Simulation summary

rSCAN predicts that Hf2CuPd (P4mm) (1 + 1 superlattice) has a cell volume per atom of 17.3 A^3/atom.
rMS-RPBEl predicts that hexagonal Zr$_3$W$_3$Ge$_2$Si (P$\bar{6}$2m) has a cell volume per atom of 17.1 A^3/atom.